| Crystal | Space group | Case | Theory | Remark | Result |
|---|---|---|---|---|---|
| wurtzite boron arsenide | P6₃mc | - | r2SCAN | - | % change in a per 1% change in cell volume 0.34; percent c-axis strain at 1% volumetric strain 0.33 |
| Na3Cu2O4 | P21/c | - | r2SCAN | - | conduction-band density-of-states effective mass 1.7 m0; effective conduction band density of states (300 K) 5.7e+19 per cm³; gap to the next-higher conduction band in the same spin channel 0.00 eV; effective hole mass 6.0 m0; mdh* 17 m0; effective density of states in the valence band at 300 K 1.7e+21 per cm³ |
| Ba2SiSe4 | P21/m | electrons | r2SCAN + spin-orbit coupling | - | Seebeck coefficient S at T = 300 K and doping concentration 1e+18 cm⁻³ -540 uV/K; Seebeck coefficient S at T = 300 K and doping concentration 1e+19 cm⁻³ -343 uV/K; Seebeck coefficient S at T = 300 K and doping concentration 1e+20 cm⁻³ -157 uV/K; Seebeck coefficient S at T = 300 K and doping concentration 1e+21 cm⁻³ -50 uV/K |
| Ta(110) in contact with rock salt-type NaCl(001) | - | - | r2SCAN+rVV10 | this method failed a lab check: a work of adhesion's change between two substrates | interfacial work of separation 0.380 J/m²; work of adhesion (limited to the metal's work of cohesion) 0.381 J/m²; contact angle (CA) 150 degrees |
| RaHCl | P4/nmm | - | r2SCAN+rVV10 | - | energy above hull (E_hull) 0.0 meV per atom; cohesive energy Ec 3.60 eV atom⁻¹; ρ 5.81 g/cm³; ΔHf (incl. SOC) -1.828 eV atom⁻¹ |
| NaPb₂MnBr₈ | P2/m | - | r2SCAN+U+rVV10 | - | Pb 6s electron count per atom (filled states) 1.9; occupied Pb 6s band centre relative to EF -6.63 eV; Pb 6p electron count per atom (filled states) 1.4; Mn 3d electron count per atom (filled states) 5.2; occupied Mn 3d band centre relative to EF -3.61 eV; Br 4p electron count per atom (filled states) 5.5 |
| NiCo₂SiO₄ | Cm | - | r2SCAN+U | - | energy above hull (E_hull) 286 meV per atom; ρ 4.94 g/cm³ |
| MgIn₄Bi₃ | P1̄ | - | r2SCAN+rVV10 | - | Bader partial charge averaged over Mg sites 1.47 e; Bader partial charge averaged over In sites 0.06 e; Bader partial charge averaged over Bi sites -0.57 e |
| AgRhGeS₄ | Imma | - | r2SCAN | - | energy separation between the two highest valence bands 0.02 eV |
| Li₆AsBi | Amm2 | - | LDA | - | volume per atom 17.5 Å3/atom |
| La12ScAl3 | P4/mmm | - | r2SCAN | - | modulus of rigidity (G) 21.0 GPa; Young's modulus 52.9 GPa; Poisson ratio (ν) 0.26; ρ 5.86 g/cm³; bulk modulus 36.7 GPa; elastic anisotropy index Aᵁ 0.25 |
| MoPd₄Cu | Pmmm | - | r2SCAN | - | enthalpy of formation -0.07 eV atom⁻¹ |